Crystal & Space group & Theory & Result \\
\hline
Cu2NpRuO8 & Cmmm, No. 65 & r²SCAN & NN Ru–O separation 1.81 Å; NN Cu–O separation 1.92 Å; NN Np–O separation 1.93 Å \\
MgNi3Rh3P4 & P-6m2, No. 187 & r²SCAN & Ni 3d PDOS at E_F (states/eV/Ni atom) 0.42; Rh 4d PDOS at E_F (states/eV/Rh atom) 0.45; P 3p PDOS at E_F (states/eV/P atom) 0.33 \\